1. Cmcm Fe3Al2Si4(010) on Fm-3m PbSe(110): r²SCAN+rVV10 with HSE06 band edges (remark: this method failed a lab check: a barrier's change between two metals on one substrate) hole barrier 0.394 eV
2. SrCaSn2As2 in P4mm: r²SCAN+rVV10 shear modulus 26.5 GPa, Young's modulus 66.7 GPa, Poisson ratio 0.26, density 5.04 g/cm³, hydrostatic bulk modulus 46.1 GPa, universal anisotropy index 1.6
3. ZnMg2K3As3O12 in C2, monoclinic: MACE-MPA-0 (machine-learned potential) shear modulus (Hill average) 18.37 GPa, Young's modulus (Hill average) 48.76 GPa, highest zone-centre vibration of the computed cell 870.6 cm⁻¹, energy of mixing from KMgAsO4 and KZnAsO4 in the I-4 structure 0.300 meV/atom, Poisson's ratio (Hill average) 0.327, longitudinal speed of sound in a polycrystal 5.042 km/s
4. Cd2GeSiAs4 in I-4, tetragonal: r²SCAN+rVV10 (remark: without LO-TO splitting) top optical phonon 381 cm⁻¹
5. MgFe(SeO4)2 in I-4m2: r²SCAN+U and HSE06 strongest infrared line 839 cm-1, strongest infrared line's intensity 2321 km/mol, total infrared intensity 5866 km/mol, highest polar longitudinal frequency 965 cm-1
6. Al3Co2Fe2Si in P4/mmm, tetragonal, superlattice with a 4 + 4 repeat: GGA-PBEsol net moment 0.11 μB per atom
7. Y2EuTe4 in P2/m, monoclinic: r²SCAN+rVV10 net moment 1.00 μB per atom
8. Pt3Ir4Fe2 in C2/m, monoclinic, lattice fixed to that of Fe2Ir4Ni3: r²SCAN density of states within about 0.2 eV of the Fermi level 0.836 states/eV per atom, spin polarisation near the Fermi level 4.42 %, largest spin moment on one atom 2.809 μB
9. amorphous In0.1429Ga0.1429Zn0.1429O0.5714, sulfur substituting for oxygen (SO), mean over sites: HSE (remark: this method missed its lab check; a learned potential made the glass) vertical level above valence band (charge +1 to 0) 1.93 eV, vertical level below conduction band (charge +1 to 0) 0.76 eV
10. 3R-AlAgO2, carbon-for-oxygen substitution: DD-RSH-CAM (remark: further charges may be stable) transition level above valence band (+4/+1) 0.66 eV, transition level below conduction band (+4/+1) 2.83 eV, transition level above valence band (+1/0) 1.18 eV, transition level below conduction band (+1/0) 2.32 eV, transition level above valence band (0/-1) 3.01 eV, transition level below conduction band (0/-1) 0.49 eV
11. Y0.25Sn0.75MgCu4 in F-43m, cubic, random alloy: r²SCAN volume 14.6 Å³ per atom
12. TiAl2 in Cmmm: r²SCAN energy of formation -0.47 eV per atom
13. La2TiO5(001)/zinc selenide (110) heterojunction: r²SCAN+rVV10 with HSE06 band edges valence offset (film less substrate) -1.90 eV, conduction offset (film less substrate) 0.848 eV
14. Hf2CdCaO6 in R3, rhombohedral: HSE calculated least direct gap 5.40 eV
15. diamond cubic Si in Fd-3m, cubic, germanium–boron complex (Ge_Si–B_Si): r²SCAN lowest energy found relative to the nearest pair (charge -1, 3.85 Å apart) -0.05 eV, lowest energy found relative to the nearest pair (charge -1, 4.52 Å apart) -0.03 eV, lowest energy found relative to the nearest pair (charge -1, 5.45 Å apart) -0.04 eV
16. Li2Sb in P-62c, hexagonal: r²SCAN+SOC (remark: The undoped crystal's own electrons and holes change the coefficient by 10 μV/K or more up to 10²¹ per cm³ at 300 K, up to 10²¹ at 600 K and up to 10²¹ at 900 K, and the second set's often at heavier doping and lower temperature too. Those values, of which some even have their sign reversed, hang on the overlap, and on giving electrons and holes the same relaxation time. r2SCAN can close a real gap. HSE06 gives these bands no gap) undoped Seebeck coefficient with scattering by density of states (300 K) -30 μV/K, undoped Seebeck coefficient with scattering by density of states (600 K) -43 μV/K, undoped Seebeck coefficient with scattering by density of states (900 K) -50 μV/K
17. Sc2LiNaF8 in Cmmm, orthorhombic: r²SCAN field gradient Vzz (Na) -0.84 ×10²¹ V/m², field gradient's asymmetry (Na) 0.26, quadrupole coupling size (Na) 2.11 MHz, highest NQR line (Na) 1.06 MHz, field gradient Vzz (Li) 0.102 ×10²¹ V/m², field gradient's asymmetry (Li) 0.03
18. PdMgLaSi2 in I-4m2, tetragonal: r²SCAN width of hyperbolic range 0.00 eV, mean interband ε2 from 800 to 2500 nm 21
19. Cr2Li3Na3F12 in Ia-3d, cubic, evaluated at temperature T = 300 K: r²SCAN+U lattice thermal conductivity 2.0 W/(m K), isotopically pure lattice thermal conductivity 2.1 W/(m K), lattice thermal conductivity in 100 nm grains 1.8 W/(m K), lattice thermal diffusivity 0.67 mm²/s, isochoric heat capacity 2.94 MJ/(m³ K), heat capacity weighted anharmonic linewidth percent of frequency 4.8
20. ScMn2 in Cmcm, (001) surface, ending in Sc over 3 Mn: r²SCAN work function 2.69 eV
21. PuNp3O8 in Pm-3m, cubic: r²SCAN shifted to the HSE06 gap refractive index at long wavelengths 2.32, electronic permittivity 5.41, refractive index at 589 nm 2.56, onset of direct absorption at 1 per μm 2.19 eV, calculated onset above band gap 0.21 eV, onset of direct absorption at 10 per μm 2.53 eV
22. Ta2BaO6 in C2/m, monoclinic: r²SCAN bulk modulus 94 GPa
23. tin monosulfide (100) grown on Ca3BiN(110): r²SCAN+rVV10 work of separation 0.90 J/m², shortest distance across 2.09 Å, interface dipole 1.84 eV
24. Pt2ScYMg in I-4m2, tetragonal: HISS calculated band gap 0.00 eV
25. Sc2RuAu in Fm-3m: r²SCAN shear modulus 34 GPa, Young's modulus 94 GPa
26. InAgY in P-6m2, hexagonal: r²SCAN colour CIELAB (L*) 76, colour CIELAB (a*) 4, colour CIELAB (b*) 13, colour CIELAB (C*) 14
27. a-(Ga2O3)0.204(In2O3)0.204(SiO2)0.408(ZnO)0.183: r²SCAN+rVV10 (remark: a learned potential made the glass; this method failed its lab check; its conductivities tend to be low) Allen-Feldman thermal conductivity (600 K) 0.780 W/(m K)
28. Y2NBi in P4/nmm, tetragonal, (100)-oriented surface, film 6.8 angstroms in thickness: GGA-PBEsol work function 3.37 eV
29. Mg3Ni2Ga9 in Immm: r²SCAN reflectance (450 nm) 64 %, reflectance (550 nm) 65 %, reflectance (633 nm) 65 %, reflectance (650 nm) 65 %
30. GaRuCoHf in F-43m, cubic: r²SCAN shear modulus 106 GPa, Young's modulus 271 GPa, Poisson ratio 0.28, density 11.9 g/cm³, hydrostatic bulk modulus 207 GPa, universal anisotropy index 0.00
31. RuTiYSi2 in I-4m2, tetragonal: r²SCAN reflectance (450 nm) 48 %, reflectance (550 nm) 52 %, reflectance (633 nm) 53 %, reflectance (650 nm) 53 %
32. MnLi7N4 in P4_2/nmc, tetragonal: r²SCAN calculated band gap 1.19 eV